Computed values

compound, symmetry, theory, intrinsic Seebeck coefficient at room temperature [μV K⁻¹], intrinsic Seebeck coefficient at 600 K [μV K⁻¹], intrinsic Seebeck coefficient at 900 K [μV K⁻¹]
GeI2La2, R-3m, HSE06 + spin-orbit coupling, -597, -336, -236